{"formula": "CoNi4Ag3", "sg": "P4mm", "xc": "EAM (force field)", "cell volume V [Å³]": 109.2, "number of atoms in the cell": 8}
{"formula": "Ba2YInSe5", "sg": "Cmc21", "xc": "r2SCAN+rVV10", "cell volume V (36 atoms) [Å³]": 1073}